PET-OMat-S (machine-learned potential) gives KRhTe2 (R-3m) a lowest optical phonon at the zone centre (negative if imaginary) of 75.92 cm⁻¹, a mean lattice thermal conductivity at 300 K of 2.782 W/(m K), a lattice thermal conductivity across the c axis at 300 K of 3.584 W/(m K), a lattice thermal conductivity along the c axis at 300 K of 1.177 W/(m K) and a mean lattice thermal conductivity at 300 K with a single isotope of each element of 2.809 W/(m K).
DFT-PBEsol predicts that Pd2AuIn4 (C2/m) (remark: doubtful: the k-mesh, or the interpolation on it, may be too coarse) has a lowest optical phonon at the zone centre (negative if imaginary) of 65.45 cm⁻¹.